LaScF6 [Fm-3m]; BEEF-vdW; conventional cell volume 683.6 Å³; number of formula units Z 4
Al<sub>3</sub>GaN<sub>4</sub> [P3m1]; CHGNet 0.3.0 (machine-learned potential); unit-cell volume 174.0 Å³; number of atoms in the cell 16
beta-tin-type InSb [I-4m2]; PW91; unit cell volume 115.5 Å³; number of formula units Z 2; volume per atom 28.88 Å³
PdNi<sub>2</sub>Zn<sub>3</sub> [P4/mmm]; DFT-PBEsol; unit cell volume 73.41 Å³; number of atoms in the cell 6
SrLaPd2 [P4/mmm]; PET-MAD-S 1.6 (machine-learned potential); unit cell volume (4 atoms) 100.1 Å³
Na<sub>2</sub>CaEuF<sub>8</sub> [I-4m2]; DFT-r2SCAN; cell volume V 317.3 Å³; number of atoms in the cell 24
MgCu<sub>2</sub>VTe<sub>4</sub> [I-42m]; DFT-HSE06; unit cell volume (Z = 2) 462.2 Å³
CsInSe<sub>2</sub> [I-4m2]; MACE-MPA-0 (machine-learned potential); unit-cell volume (Z = 2) 277.6 Å³
WFe2Al [I4/mmm]; LAK; unit cell volume (Z = 2) 110.2 Å³
Cu2ZnSnO4 [P1]; SevenNet-0 (machine-learned potential); volume of the unit cell 311.9 Å³; number of atoms in the cell 24
ZnNiSb [F-43m]; vdW-DF3-opt2; unit cell volume (12 atoms) 205.6 Å³
Zr<sub>3</sub>Co [Pnma]; DFT-r2SCAN; unit cell volume 322.1 Å³; number of formula units Z 4
inverse perovskite Ca<sub>3</sub>SnO; B1WC; unit cell volume (5 atoms) 109.3 Å³
KAuICl [Cm]; DFT-PBEsol; unit-cell volume 355.8 Å³; number of formula units Z 2; volume per atom 44.47 Å³
Be<sub>3</sub>Hg<sub>5</sub>S<sub>6</sub>Se<sub>2</sub> [P3m1]; r2SCAN+rVV10+SOC; unit cell volume (16 atoms) 345.4 Å³; volume per atom 21.59 Å³
delta-AuSn [P6<sub>3</sub>/mmc]; PBE+D3; unit cell volume (Z = 2) 91.42 Å³